First-principles data

compound; symmetry; method; result
tetragonal strontium gold silicide SrAu6Si2; #123; r2SCAN meta-GGA; resistivity × MFP, worst axis 24.0 ×10⁻¹⁶ Ω m²
orthorhombic platinum aluminum chromium oxide Pt2AlCrO8; #71; r2SCAN meta-GGA; "resistivity × MFP, worst axis 38.6 ×10⁻¹⁶ Ω m²; degree of transport spin polarisation 51 %"
tetragonal yttrium ruthenium silicide YRu2Si2; #139; r2SCAN meta-GGA; resistivity × MFP, worst axis 16.2 ×10⁻¹⁶ Ω m²
CeRh2Sn2; P4/nmm; r2SCAN meta-GGA; resistivity × MFP, worst axis 32.8 ×10⁻¹⁶ Ω m²